formula & symmetry & theory & bulk modulus [GPa] \\
\hline
As2La6Se3Si & C2/m & r2SCAN+rVV10 & 71 \\
In8Ni4Y & I4/mmm & r2SCAN & 98 \\